WTeSe in P63/mmc, random alloy by HSE06 hybrid DFT => gaps to the conduction edge at other points (K) 1.71 eV
YV0.75P0.25O4 in I41/amd, random alloy by HSE06 hybrid DFT => gaps to the conduction edge at other points (near k = (0, 0, 0.19)) 4.72 eV, gaps to the conduction edge at other points (near k = (0.19, 0.19, 0)) 4.72 eV, gaps to the conduction edge at other points (near k = (0.36, 0.36, 0)) 5.06 eV